- ordered GeS0.5Se0.5 [Pmc21], two-dimensional (2D) nanosheet, 3L: rev-vdW-DF2 energy of cleavage 0.5 J/m^2